Computed values

PET-OMat-S (machine-learned potential) gives Cd2HgS3 [Cmc2_1] a unit-cell volume of 634.7 Å³ and a number of atoms in the cell of 24.

SevenNet-l3i5 (machine-learned potential) predicts that Ba9Te2SeC9 [P-62m] has a unit-cell volume of 608.0 Å³ and a number of atoms in the cell of 21.

r²SCAN+D3(BJ) gives C42H24N16Se2 [P-1] a unit-cell volume of 949.1 Å³ and a number of atoms in the cell of 84.

r²SCAN-L predicts that NpMn2 [Fd-3m] (remark: doubtful) has a unit-cell volume (24 atoms) of 348.0 Å³ and a volume per atom of 14.50 Å³.

r²SCAN gives Cs2ThI3Cl3 [P31m] a unit-cell volume (9 atoms) of 401.7 Å³.

PBE gives NaBiRu2O6 [P4mm] a unit-cell volume of 125.9 Å³ and a number of atoms in the cell of 10.

PET-MAD-S 1.6 (machine-learned potential) gives Mg2SiO4 [Fd-3m] a unit-cell volume (Z = 8) of 523.8 Å³.

optB86b-vdW predicts that KAuBiBr [P-3m1] has a unit-cell volume (Z = 2) of 333.2 Å³.

r²SCAN gives PbHgF6 [P312] a unit-cell volume (Z = 1) of 128.3 Å³.

r²SCAN predicts that CrFeCo2 [Imm2] has a unit-cell volume (8 atoms) of 92.80 Å³ and a volume per atom of 11.60 Å³.

PET-OMat-S (machine-learned potential) predicts that WTaCo8Al2 [P3m1] has a unit-cell volume of 145.4 Å³ and a number of atoms in the cell of 12.

r²SCAN predicts that TaW [Cmmm] has a unit-cell volume (Z = 2) of 67.12 Å³ and a volume per atom of 16.78 Å³.